strontium carbodiimide in Pnnm was studied in r2SCAN+rVV10, where its change of the mean refractive index with pressure equals 7.81 10⁻³ per GPa, its largest stress-optic coefficient equals 62.8 per TPa, its largest acousto-optic figure of merit for longitudinal sound equals 11.93 10⁻¹⁵ s³/kg and its largest Brillouin figure n⁷p²/ρv equals 449.6 10⁻⁹ m² s/kg.